CoNiPt2Zr4 (space group Pm); HSE03; unit cell volume (Z = 1): 141.6 Å³
Ni3SiTa2 (space group P6_3/mmc); r2SCAN; conventional cell volume: 154.0 Å³; number of atoms in the cell: 12
Ag2CdGeO4 (space group P4/nbm); r2SCAN; cell volume V: 220.3 Å³; number of atoms in the cell: 16
chalcopyrite CuAlSe2 (space group I-42d); CHGNet 0.3.0 (machine-learned potential); volume of the conventional unit cell (16 atoms): 356.0 Å³; volume per atom: 22.25 Å³
Ge2Bi2Te5 (space group Cm); HSE06; cell volume V (Z = 2): 593.9 Å³
Co3Ge2Sb (space group P6/mmm); r2SCAN; unit cell volume: 85.68 Å³; number of formula units Z: 1; volume per atom: 14.28 Å³
RbSmTe2 (space group R-3m); r2SCAN+rVV10; conventional cell volume (hexagonal axes, 12 atoms): 455.3 Å³; volume per atom: 37.94 Å³
BFeMn2V (space group Cmcm); r2SCAN; cell volume V (20 atoms): 227.8 Å³